Calculated properties

When C17H14BrFO2S (P-1) is calculated with r2SCAN+rVV10, the formation energy relative to the convex hull is 232 meV atom⁻¹, the cohesive energy is 5.00 eV/atom and the D_calc is 1.76 g/cm3.